Computed values

PET-OMat-S (machine-learned potential) run on Mo5TaTi3 in Cm, #8 finished: cell volume (18 atoms) = 291.7 Å³
DFT (PBE) run on HfZr2TiO8 in Amm2 finished: cell volume = 268.2 Å³, number of atoms in the cell = 24, volume per atom = 11.17 Å³
SCAN run on OSTh in P4/nmm, #129 finished: cell volume (Z = 2) = 106.5 Å³, volume per atom = 17.75 Å³
r2SCAN meta-GGA run on Al5Mn3 in P4/mmm, #123 finished: cell volume (Z = 1) = 114.0 Å³
r2SCAN meta-GGA run on BrO3RbS in P-3m1, #164 finished: cell volume = 355.1 Å³, number of formula units Z = 2, volume per atom = 29.59 Å³
r2SCAN+SOC run on BaIn2SrZn2 in Cm, #8 finished: cell volume = 337.1 Å³, number of atoms in the cell = 12
HSE06 hybrid DFT run on CdCu3Mg2Y3 in Amm2, #38 finished: cell volume (18 atoms) = 387.1 Å³
vdW-DF-cx run on Li2PbSi in F-43m, #216 finished: cell volume (Z = 4) = 331.8 Å³
SevenNet-l3i5 (machine-learned potential) run on Mg3PdNi8 in P-4m2 finished: cell volume = 155.8 Å³, number of formula units Z = 1
r2SCAN meta-GGA run on Nb2O7Sr3 in Cmcm, #63 finished: cell volume (Z = 4) = 671.0 Å³
DFT (PBE) run on Ca5Mn17Sn8 in Amm2 finished: cell volume (60 atoms) = 1171 Å³, volume per atom = 19.51 Å³
DFT (PBEsol) run on SbInS2 in P-6m2 finished: cell volume (4 atoms) = 101.2 Å³, volume per atom = 25.30 Å³
DFT (PBE) run on MoSTe in F-43m finished: cell volume = 1101 Å³, number of atoms in the cell = 48
DFT (PBEsol) run on Hf3Zr2C2N3 in I4mm finished: cell volume = 238.1 Å³, number of atoms in the cell = 20
r2SCAN+U+rVV10 run on CuGeO3 in P-1, #2 finished: cell volume = 215.4 Å³, number of formula units Z = 4
DFT (PBEsol) run on Gd3HfO in P-4m2, #115 finished: cell volume (Z = 1) = 109.4 Å³
HSE06 hybrid DFT run on Nb4Se3S in P-6m2 finished: cell volume (8 atoms) = 136.0 Å³, volume per atom = 17.00 Å³
r2SCAN meta-GGA run on F6Rb2Ti in P-3m1, #164 finished: cell volume = 144.3 Å³, number of formula units Z = 1
DFT (PBEsol) run on HfInSe2 in R-3m, #166 finished: cell volume (hexagonal axes, 12 atoms) = 314.5 Å³
r2SCAN meta-GGA run on CdMgO3Zn in P3m1, #156 finished: cell volume (Z = 1) = 64.21 Å³, volume per atom = 10.70 Å³
optB88-vdW run on GaIn2N5Sc2 in R-3m, #166 finished: cell volume (hexagonal axes, 30 atoms) = 355.0 Å³
r2SCAN+D3(BJ)-ATM+SOC run on La2CSe in P63/mmc finished: cell volume (8 atoms) = 198.5 Å³, volume per atom = 24.81 Å³
HSE06 hybrid DFT run on C3Fe6N2 in R-3m, #166 (remark: doubtful: a missing or small moment may come from starting with too little spin, or none) finished: cell volume (hexagonal axes, 33 atoms) = 290.0 Å³
PET-OMAD-S (machine-learned potential) run on RuRh8 in I4/mmm finished: cell volume (Z = 2) = 242.4 Å³, volume per atom = 13.47 Å³